First-principles data

Ca2RhPdP2 [Pmc21, No. 26] | r2SCAN | conventional cell volume (Z = 2) 234.2 Å³
Zr2WN3 [P-3m1, No. 164] | PET-OMat-S (machine-learned potential) | conventional cell volume (6 atoms) 68.53 Å³
Cd3ZnS2Se2 [R3m, No. 160] | MS-PBEl | conventional cell volume (hexagonal axes) 626.7 Å³ | number of formula units Z 3
NaAu2Al [P63/mmc, No. 194] | r2SCAN+rVV10 | conventional cell volume (8 atoms) 150.2 Å³